DFT results

crystal, space group, system, functional, elastic Debye temperature [K]
Cs2Na2ZrS3Se, P1, -, DFT-PBEsol, 126.7
MgCu2In, P4/mmm, -, DFT-PBEsol, 290.9
Mg2Cd3S4Se, I-4m2, -, DFT-PBEsol, 238.2
TiNbNi2Al4, Pmm2, -, DFT-PBEsol, 419.4
Mg2CdZnO4, P-42m, -, PBEsol+U, 390.4
RhCu2Al4, Cmmm, -, DFT (r2SCAN), 545.9
GeSiN2O, Cc, -, DFT-PBEsol, 628.4
RhPtAg, P2/c, 2 + 2 superlattice, DFT (r2SCAN), 291.3
Ti2CoNiGe2, Pmc21, on the lattice of Ti2CoIrGe2, DFT-PBEsol, 445.1
MoNi2, P6/mmm, -, hybrid DFT (HSE06), 460.3
Ca2AgCuS4, C2/m, -, hybrid DFT (HSE06), 315.7
Ba2GeO2Te2, P2_1/m, -, DFT-PBEsol, 211.6